First-principles data

compound; space group; method; result
Ni3Cu; R-3m, No. 166; PBEsol+DMFT; Sommerfeld coefficient γ 71.88 mJ/(mol K²)
NaCl-type YC; -; r2SCAN, quasi-harmonic to first order, at constant pressure, with the electrons' part, if any; constant-pressure heat capacity Cp at 300 K computed with the r2SCAN functional 45.4 J/(mol K)